Simulation summary

Calculations on YB [No. 63] with r2SCAN+rVV10 yield an imaginary part of the interband dielectric function at 0.5 eV of 27, an imaginary part of the interband dielectric function at 0.75 eV of 19, an imaginary part of the interband dielectric function at 1 eV of 15, an imaginary part of the interband dielectric function at 1.25 eV of 19, an imaginary part of the interband dielectric function at 1.5 eV of 15 and an imaginary part of the interband dielectric function at 2 eV of 10.
Calculations on Ba$_{4}$PdP$_{2}$ [No. 122] (at 300 kelvin) with r2SCAN+rVV10 yield a cubic anharmonic force as a percentage of the harmonic force at classical thermal displacements of 20, a 4ph percentage of the scattering rate of heat-carrying modes of 9 and a percentage contribution of tunneling to thermal conductivity of 12.
With r2SCAN+rVV10, we obtain for AgIn$_{4}$AlTe$_{8}$ [No. 111] (at 600 kelvin) a phonon thermal conductivity (κ$_{ph}$) of 0.81 W/(m·K), a monoisotopic lattice thermal conductivity of 0.81 W/(m·K), a polycrystalline lattice thermal conductivity (100 nm grain size) of 0.63 W/(m·K), a lattice thermal diffusivity of 0.67 mm²/s, a volumetric heat capacity at constant volume of 1.20 MJ/(m³ K) and a heat-capacity-weighted phonon–phonon linewidth in per cent of frequency of 4.6.
Calculations on a missing Ga atom in ZnGa$_{2}$Se$_{4}$ [No. 111] with r2SCAN with HSE06 band edges (remark: further charges may be stable) yield a zero-phonon energy for hole capture at a centre of charge -1 of 1.09 eV, a Franck-Condon shift d$_{FC}$ for capture of a hole by a center of charge -1 of 0.32 eV, a mean phonon energy ħω for hole capture at q = -1 of 14 meV, a lower bound on the Huang–Rhys factor S for hole capture in charge state -1 of 22.6, a classical nonradiative hole-trapping barrier (defect charge -1 before capture) of 0.46 eV and a peak photon energy emitted if hole capture by the -1 charge state is radiative of 0.77 eV.
With r2SCAN, we obtain for Ca2Mg3Pd [R-3m] a volume-specific absorption cross-section σ$_{abs}$/V of a small sphere in H₂O (400–700 nm) of 42 μm²/μm³ and a volume-specific absorption cross-section σ$_{abs}$/V of a small sphere in H₂O (700–1350 nm) of 3.1 μm²/μm³.
Calculations on a (011)-oriented surface of Ag$_{8}$Zn$_{4}$Sc$_{3}$MoF$_{28}$ [No. 6] with r2SCAN yield a surface formation energy of 0.50 J/m².
With rev-vdW-DF2, we obtain for MgHg$_{2}$O$_{3}$ [No. 1] (remark: doubtful) a direction-averaged hole mass m$_{h}$ (harmonic mean) of 1.648 m0.
With rev-vdW-DF2, we obtain for In$_{3}$S$_{4}$ [No. 141] an average DOS within approximately ±0.4 eV of the Fermi level of 0.324 states/eV per atom.
With r2SCAN, we obtain for NaCaGdF$_{6}$ [No. 143] an E$_{hull}$ of 0.0 meV atom⁻¹, an E$_{coh}$ of 5.44 eV atom⁻¹ and a mass density of 4.97 g/cm³.
Calculations on LaY$_{3}$Sc$_{4}$O$_{12}$ [No. 6] (at 300 kelvin) with r2SCAN yield a frequency ω at which the normalized cumulative κ$_{L}$ reaches 50% of 63 cm⁻¹ and a frequency ω at which the normalized cumulative κ$_{L}$ reaches 90% of 277 cm⁻¹.
Calculations on C19H13CoNO5 [C2/c, No. 15] with r2SCAN+rVV10 shifted to the HSE06 gap yield an index of refraction at 589 nm for light polarized 7° from the c-axis of 1.69, an index of refraction at 589 nm approximately perpendicular to the bc-plane of 1.82 and a n (E ∥ b, λ = 589 nm) of 2.20.
Calculations on MgAl$_{2}$O$_{4}$ spinel with r2SCAN yield a one-dimensional r.m.s. amplitude of vibration of magnesium atoms at 0 K of 0.046 angstrom, a one-dimensional r.m.s. amplitude of vibration of aluminum atoms at 0 K of 0.042 angstrom and a one-dimensional r.m.s. amplitude of vibration of oxygen atoms at 0 K of 0.049 angstrom.
Calculations on CsLiHg$_{2}$Cl$_{6}$ [No. 148] with r2SCAN+rVV10 yield an average partial charge on cesium by Bader partitioning of 0.90 e, an average partial charge on lithium by Bader partitioning of 0.91 e, an average partial charge on mercury by Bader partitioning of 0.95 e and an average partial charge on chlorine by Bader partitioning of -0.62 e.
Calculations on RbKCuF6 [P312] with r2SCAN shifted to the HSE06 gap yield a n(0) of 1.57, an electronic contribution to the dielectric constant of 2.47, a n(589 nm) of 1.82, a long-wavelength Δn of 0.017, a 589 nm birefringence of 0.215 and an absorption threshold for vertical transitions at α = 1 μm⁻¹ of 2.07 eV.
With r2SCAN, we obtain for Zr$_{4}$VFe$_{5}$ [No. 123] a shear modulus of 54.5 GPa, a Young modulus of 141 GPa, a negative ratio of transverse to axial strain of 0.30, a mass density of 7.29 g/cm³, a bulk modulus of elasticity of 115 GPa and an A^U of 0.54.
With MS1, we obtain for a (100)-oriented surface of Ti$_{2}$ZnSn [No. 139] (d$_{slab}$ = 8.0 Å) (remark: doubtful: it includes the strain energy of another functional's geometry) a surface formation energy of 1.56 J/m².
With r2SCAN, we obtain for NaHoPd$_{6}$O$_{8}$ [No. 200] an opaque-surface solar absorptance α$_{sol}$ of 62 %, a VLT (10 nm film) of 47 % and a ⟨ε$_{2}$^inter⟩ (800–2500 nm) of 9.7.
Calculations on Rb2NaRuF6 (rubidium sodium ruthenium fluoride) [Fm-3m, no. 225] with r2SCAN yield a Bader volume averaged over Rb sites of 23.7 Å³, a Bader volume averaged over Na sites of 7.6 Å³, a Bader volume averaged over Ru sites of 11.9 Å³ and a Bader volume averaged over F sites of 14.4 Å³.
Calculations on TiSn$_{2}$Pt$_{2}$Se$_{10}$ [No. 156] with vdW-DF-cx (remark: doubtful: it includes the strain energy of another functional's geometry) yield an E$_{form}$ of -0.50 eV atom⁻¹.
With PBEsol, we obtain for Ti$_{2}$MoCu$_{6}$ [No. 191] (remark: without LO-TO splitting) a highest-frequency Γ mode without LO–TO splitting of 270 cm⁻¹.
Calculations on Ac4IrBr5 [Immm] with r2SCAN+rVV10 yield a ⟨ε$_{2}$^inter⟩ (800–2500 nm) of 6.1.
Calculations on holes in Ba$_{2}$TiOF$_{6}$ [No. 9] with r2SCAN + SOC yield a thermopower at 600 K for a doping level of 1e+18 cm⁻³ of 736 μV/K, a thermopower at 600 K for a doping level of 1e+19 cm⁻³ of 538 μV/K, a thermopower at 600 K for a doping level of 1e+20 cm⁻³ of 339 μV/K and a thermopower at 600 K for a doping level of 1e+21 cm⁻³ of 137 μV/K.
With HSE06, we obtain for Li$_{4}$AgAu$_{3}$Te$_{4}$ [No. 12] a computed direct band gap of 2.417 eV.
With HSE06 + SOC, we obtain for electrons in IO$_{2}$F [No. 19] a thermopower at room temperature for a doping level of 1e+18 cm⁻³ of -536 μV/K, a thermopower at room temperature for a doping level of 1e+19 cm⁻³ of -338 μV/K, a thermopower at room temperature for a doping level of 1e+20 cm⁻³ of -144 μV/K and a thermopower at room temperature for a doping level of 1e+21 cm⁻³ of -34 μV/K.